Simulation summary

According to r2SCAN, Ba₃La₄O₉ (barium lanthanum oxide) (R3) has a spontaneous electric polarisation (P_s) of 9.9 μC/cm2, an upper limit of the energy barrier to polarisation reversal of 1.0 meV atom⁻¹, an upper bound on the polar well depth of 1.0 meV atom⁻¹, an upper limit of the intrinsic coercive field of 1.3 MV/cm and a nonpolar reference energy per atom above the polar state of 1.0 meV atom⁻¹. According to r2SCAN, Sr7Y6SeF30 (R-3) has a spontaneous electric polarisation (P_s) of 0.0 μC/cm2. According to r2SCAN, TbCuB₅O₁₀ (Ibam) has a spontaneous electric polarisation (P_s) of 0.0 μC/cm2.